First-principles data

Compound; Symmetry; Case; Theory; Remark; Surface formation energy [J/m²]
TlNa4I5 (010) surface; Immm; film 6.6 angstroms in thickness; HSE06 hybrid DFT; -; 0.06
LuTlTe2 (0001) surface; R-3m; -; r2SCAN+rVV10; -; 0.33
In3AlP4; I-42m; (101) surface; r2SCAN meta-GGA; -; 1.03
GaFe4 (121) surface; I4/m; GaFe4 termination above GaFe4; r2SCAN meta-GGA; -; 1.98
Nb3MnS6 (0001) surface; P6322; -; r2SCAN+rVV10; -; 0.80
WSnNaCs4O3F9 (001) surface; P21/m; -; r2SCAN meta-GGA; -; 0.12
DyPSe4 (001) surface; P-1; -; r2SCAN meta-GGA; -; 0.03
CuSF (012) surface; P-1; -; r2SCAN meta-GGA; -; 0.34
Pd2Sc2Ca (100) surface; P4/mbm; film 3.9 angstroms in thickness; HSE06 hybrid DFT; doubtful: it includes the strain energy of another functional's geometry; 1.18
Nb3Ti2N5 (001) surface; C2/m; film 14.5 angstroms in thickness; HSE06 hybrid DFT; doubtful: it includes the strain energy of another functional's geometry; 1.85
antiperovskite InSc3N (110) surface; -; -; r2SCAN meta-GGA; -; 1.86
GaZr3O (132) surface; Cmcm; -; r2SCAN meta-GGA; -; 1.85
platinum digermanide (110) surface; Pnnm; -; RPBE; -; 0.63
BiSrBa3O6 (11-20) surface; R-3; Ba2O termination above O; r2SCAN meta-GGA; -; 0.65
GaPtCa (11-20) surface; P-6m2; film 8.6 angstroms in thickness; MS-PBEl; doubtful: it includes the strain energy of another functional's geometry; 1.04
RuHf16Zn15O48 (101) surface; P1; -; r2SCAN meta-GGA; -; 1.43
NbHf4C5 (100) surface; I4/m; film 14.5 angstroms in thickness; r2SCAN meta-GGA; -; 2.57
AlNiLa3S7 (10-10) surface; P63; half a plane of Ni termination above S; r2SCAN meta-GGA; -; 0.72
AlZr4C2 (010) surface; Cmcm; half a plane of Zr termination above Zr; r2SCAN meta-GGA; -; 2.33
Mn3Y2Si (0001) surface; R-3m; -; r2SCAN meta-GGA; -; 1.26
In2Pd3Sr (21-32) surface; P6/mmm; -; r2SCAN meta-GGA; -; 1.07
AlTi3O (001) surface; Cmcm; -; r2SCAN meta-GGA; -; 1.93
AlInSc2 (111) surface; Fm-3m; -; r2SCAN meta-GGA; -; 1.29
GaTi6C (11-20) surface; R-3; film 3.9 angstroms in thickness; HSE06 hybrid DFT; doubtful: it includes the strain energy of another functional's geometry; 2.15
In7PdSe20 (110) surface; P1; -; r2SCAN+rVV10; -; 0.21
Os5Ti4Ge (10-2) surface; P21/m; -; r2SCAN meta-GGA; -; 3.10
OsCsNO3 (010) surface; Pnma; film 3.6 angstroms in thickness; HSE06 hybrid DFT; -; 0.10
ZrNiSn; P-62m; (11-21) surface, no spin; r2SCAN meta-GGA; -; 1.30
Pa2BiK3O9 (001) surface; Cmmm; -; r2SCAN meta-GGA; may be polar; 0.98
GdRbTe4 (101) surface; P4/nbm; Te termination above Te and RbGd; r2SCAN+rVV10; -; 0.55
V2SiO5 (102) surface; I41/amd; -; r2SCAN meta-GGA; may be polar; 1.66
SnIn2Cu4 (110) surface; Cmcm; -; r2SCAN meta-GGA; -; 0.86